1. rhombohedral KMoN₆ [R3̄m, No. 166]: r2SCAN+rVV10 volume of the conventional unit cell (hexagonal axes) 367.7 Å³, number of atoms in the cell 24, volume per atom 15.32 Å³
2. tetragonal ZrIrNiSi₂ [I4̄m2, No. 119]: MS-PBEl volume of the conventional unit cell 144.6 Å³, number of formula units Z 2
3. SrIr2P2 [P3221]: r2SCAN volume of the conventional unit cell 278.7 Å³, number of atoms in the cell 15, volume per atom 18.58 Å³
4. triclinic NiPtIr₁₂ [P1̄, No. 2]: PET-OMat-S (machine-learned potential) volume of the conventional unit cell (14 atoms) 201.1 Å³